Simulation summary

## hexalithium disilicate (Li6Si2O7) in P-42_1m, #113
r2SCAN results
C11: 174 GPa
C12: 75.9 GPa
C13: 46.2 GPa
C33: 127 GPa
C44: 58.1 GPa
C66: 94.9 GPa

## Sc4Bi3As in Cmmm, #65
r2SCAN+rVV10 results
C44: 30.2 GPa
C55: 67.8 GPa
C66: 29.4 GPa

## C14H28N2O8 in P-1
r2SCAN+rVV10 results
C11: 32.1 GPa
C12: 19.1 GPa
C13: 14.6 GPa
C22: 31.3 GPa
C23: 15.8 GPa
C33: 44.0 GPa

## SrCa3Sn4O12 in Pm, #6
r2SCAN results
C46: 0.6 GPa

## Sr2RhAg in Amm2, #38
r2SCAN results
C44: 20.9 GPa
C55: 22.8 GPa
C66: 21.4 GPa

## Hf5TiC5 in C2/m, #12
r2SCAN results
C44: 147 GPa
C55: 158 GPa
C66: 143 GPa
C15: 4.8 GPa
C25: -3.5 GPa
C35: -1.4 GPa

## Ba3Zn2As4 in C2/m, #12
r2SCAN+rVV10 results
C46: 7.3 GPa

## Li2Ba3V2O7Cl4 in C2/m, #12
r2SCAN results
C44: 11.7 GPa
C55: 25.8 GPa
C66: 26.8 GPa
C15: 2.8 GPa
C25: 0.4 GPa
C35: 1.8 GPa

## Y2NiIr4Ge3 in P-4m2
r2SCAN results
C11: 242 GPa
C12: 134 GPa
C13: 152 GPa
C33: 254 GPa
C44: 47.7 GPa
C66: 74.1 GPa

## LuGa2 in Imma
r2SCAN results
C11: 162 GPa
C12: 58.4 GPa
C13: 67.4 GPa
C22: 150 GPa
C23: 47.0 GPa
C33: 127 GPa

## Eu3Y(PO4)4 in Cm, #8
r2SCAN results
C11: 251 GPa
C12: 51.0 GPa
C13: 126 GPa
C22: 243 GPa
C23: 59.7 GPa
C33: 264 GPa

## Bi2InGaO6 in P21/c
r2SCAN results
C44: 77.4 GPa
C55: 74.6 GPa
C66: 55.0 GPa
C15: -3.9 GPa
C25: 1.6 GPa
C35: 15.3 GPa